Simulation summary

Crystal; Symmetry; System; Method; Remark; Result
Y2WO6; P212121; Mg on Y's site, site 4a at 0.02 0.1 0.47; r²SCAN with HSE06 band edges; -; "transition level above valence band (0/-1) 1.32 eV; transition level below conduction band (0/-1) 3.66 eV"
PbAl2Te4; P4/nbm; -; r²SCAN+rVV10; -; formation energy -0.5 eV/atom
Ag2PdGeSe4; I-4; -; r²SCAN+rVV10; elastically unstable; "elastic constant (C11) 51.6 GPa; elastic constant (C12) 77.9 GPa; elastic constant (C13) 54.6 GPa; elastic constant (C33) 72.2 GPa; elastic constant (C44) 6.8 GPa; elastic constant (C66) 8.7 GPa"
ZnGa₂O₄; Imma, #74; holes in the valence band; HSE06 + SOC; -; "Seebeck coefficient at 600 K (doping 1e+18 per cm³) 787 μV/K; Seebeck coefficient at 600 K (doping 1e+19 per cm³) 589 μV/K; Seebeck coefficient at 600 K (doping 1e+20 per cm³) 390 μV/K; Seebeck coefficient at 600 K (doping 1e+21 per cm³) 189 μV/K"
La2Al3Ge; R-3m; -; r2SCAN; -; "field gradient Vzz (La) 1.73 ×10²¹ V/m²; field gradient's asymmetry (La) 0.00; quadrupole coupling size (La) 8.63 MHz; highest NQR line (La) 1.85 MHz; field gradient Vzz (Al) 2.20 ×10²¹ V/m²; field gradient's asymmetry (Al) 0.77"
MnFeCo₂Ni₄; Pmm2, #25; -4.5% equibiaxial strain in (001), other strain components zero; revTPSS; -; net magnetic moment 1.4 μB/atom
Zn3In3AsP2Te3; Cm; -; MACE-MPA-0+D3(BJ) (machine-learned potential); -; "shear modulus (Hill average) 22.04 GPa; Young's modulus (Hill average) 58.95 GPa; highest zone-centre vibration of the computed cell 327.2 cm⁻¹; energy of mixing from ZnInAsTe and ZnInPTe in the R3m structure -4.691 meV/atom; Poisson's ratio (Hill average) 0.337; longitudinal speed of sound in a polycrystal 4.099 km/s"
Rb2Ni2TeO6; C2/m; -; r²SCAN+U; -; "rms displacement at 298 K (Te, a) 0.060 Å; rms displacement at 298 K (Te, b) 0.055 Å; rms displacement at 298 K (Te, c) 0.069 Å; rms displacement at 298 K (O, a) 0.080 Å; rms displacement at 298 K (O, b) 0.077 Å; rms displacement at 298 K (O, c) 0.086 Å"
Ti₂PdAl₈; P4/mmm, #123; -; r2SCAN; -; "nearest neighbours (Pd–Al) 2.51 Å; nearest neighbours (Al–Al) 2.77 Å; nearest neighbours (Ti–Al) 2.78 Å"
Ag₂InGaTe₄; I4̄, #82; (101) surface, Ag-terminated, with Te beneath, from the bulk band edges; HSE06; -; surface ionization energy 5.4 eV
CeS₄Cl₄; P1̄, #2; -; r²SCAN+rVV10; -; site moments (Ce) 0.49 μB
NbCoAl; Cmcm; (001) surface; RPBE; on the Nb side of (001), with the saddle 0.43 eV below the gas; barrier to splitting gaseous N2 in RPBE 0.00 eV
Sn₂Sb₂Te₅; P3̄m1, #164; -; r²SCAN+rVV10; -; "bulk over shear modulus 1.77; longitudinal sound speed 2.95 km/s; transverse sound speed 1.68 km/s; mean sound speed 1.86 km/s; Debye temperature 174 K; minimum lattice thermal conductivity 0.34 W/(m K)"
Cs₃Rb₂BaBr₆; C2/m, #12; -; r²SCAN+rVV10; -; "field gradient Vzz (Rb) 1.11 ×10²¹ V/m²; field gradient's asymmetry (Rb) 0.32; quadrupole coupling size (Rb) 3.57 MHz; highest NQR line (Rb) 1.81 MHz; field gradient Vzz (Ba) 2.07 ×10²¹ V/m²; field gradient's asymmetry (Ba) 0.42"
LiCuPo; F4̄3m, #216; (100) surface; r2SCAN; -; surface energy 0.5 J/m2
NaAg₇Cd₄Ge₄S₁₆; P1, #1; -; r2SCAN; -; bulk modulus 56 GPa